{"compound": "cubic LiPdIn2", "space_group": "#225", "method": "r2SCAN", "interband ε2 (3 eV)": 9.3, "interband ε2 (5 eV)": 5.5}
{"compound": "tetragonal MgNbAu2", "space_group": "#123", "method": "r2SCAN", "interband ε2 (0.5 eV)": 36, "interband ε2 (0.75 eV)": 38, "interband ε2 (1 eV)": 26, "interband ε2 (1.25 eV)": 19, "interband ε2 (1.5 eV)": 16, "interband ε2 (2 eV)": 16}